{"compound": "Gd2GeO5", "space_group": "No. 14", "method": "DFT (r2SCAN)", "conventional cell volume [Å³]": 437.1, "number of atoms in the cell": 32, "volume per atom [Å³]": 13.66}
{"compound": "ordered In0.5Ga0.5N", "space_group": "No. 156", "method": "DFT (PBE)", "conventional cell volume [Å³]": 55.62, "number of atoms in the cell": 4}
{"compound": "Zr4N5", "space_group": "No. 87", "method": "DFT (r2SCAN)", "conventional cell volume [Å³]": 234.9, "number of formula units Z": 2, "volume per atom [Å³]": 13.05}
{"compound": "Li2CrTi2S6", "space_group": "No. 12", "method": "DFT (r2SCAN)", "conventional cell volume (Z = 2) [Å³]": 383.7}
{"compound": "cubic Sc2O3", "space_group": "No. 206", "method": "hybrid DFT (HSE06)", "conventional cell volume [Å³]": 947.2, "number of formula units Z": 16}
{"compound": "KTb(SO4)2", "space_group": "No. 164", "method": "DFT (r2SCAN)", "conventional cell volume [Å³]": 194.5, "number of atoms in the cell": 12}
{"compound": "MnAlB4", "space_group": "No. 55", "method": "DFT (r2SCAN)", "conventional cell volume [Å³]": 201.6, "number of atoms in the cell": 24}
{"compound": "Cu5Ir", "space_group": "No. 38", "method": "PET-OMat-S (machine-learned potential)", "conventional cell volume [Å³]": 149.1, "number of atoms in the cell": 12}